r2SCAN+rVV10 run on P212121 BaGeO3(001) on I4/mmm Ba2ZrO4(110), fit 2 finished: work of separation = 0.875 J/m², shortest distance across = 1.88 Å, interface dipole = -1.24 eV